Compound, Symmetry, Theory, States at the Fermi level [per eV per atom]
Pd8Ga2Se, C2/m, DFT-r2SCAN, 0.39
Ba2MgPd4Bi3, P-4m2, r2SCAN+rVV10, 0.48
SrCu2GaSi, Imm2, DFT-r2SCAN, 0.36
PtBi2Te, Pnma, r2SCAN+rVV10, 0.25
MgNiSb, Pnma, DFT-r2SCAN, 0.47
Sr5In5Si, P-6m2, DFT-r2SCAN, 0.43
K2Ag3F8, P4/mmm, DFT-r2SCAN, 0.25
CaLaIr2Ga, Imm2, DFT-r2SCAN, 0.56
YRu3Si2, P6/mmm, DFT-r2SCAN, 0.59
RhPd6Ag, P4/mmm, DFT-r2SCAN, 0.94
Pd8Sn2P, C2/m, DFT-r2SCAN, 0.33
VCrIrSi, F-43m, DFT-r2SCAN, 0.27
CaCo2BP, I4mm, DFT-r2SCAN, 0.31
YRuAl, Pbcm, DFT-r2SCAN, 0.64
ThRhH6, R-3m, DFT-r2SCAN, 0.25
Ti5Ta2Rh, Fmm2, DFT-r2SCAN, 1.28
Heusler Fe2CrGa, -, DFT-r2SCAN, 0.53
La6CuIn3, Pnnm, DFT-r2SCAN, 0.60
Mg2IrPt9, P4/mmm, DFT-r2SCAN, 0.83
CsHgPo, Immm, r2SCAN+rVV10, 0.018
Hf2NbC2, C2/c, DFT-r2SCAN, 0.36
Hf4Mn7Ge6, Im-3m, DFT-r2SCAN, 0.50
Ba2Sr3In4, P-3m1, DFT-r2SCAN, 0.61
Hf2TaSn, P4/mmm, DFT-r2SCAN, 0.55
BaTeSe, Imm2, r2SCAN+rVV10, 0.19
Ti6CN5, C2/m, DFT-r2SCAN, 0.34
Ni2Pt3, R-3m, DFT-r2SCAN, 0.47
CrFeAlB2, Amm2, DFT-r2SCAN, 0.15
Ba2CaMg3Sn4, P-4m2, DFT-r2SCAN, 0.33
Hf2TiAl, Pmma, DFT-r2SCAN, 0.55
Cr5Se6S2, P-3m1, DFT-r2SCAN, 0.28
Ca2FeIr3Ga4, P-4m2, DFT-r2SCAN, 0.40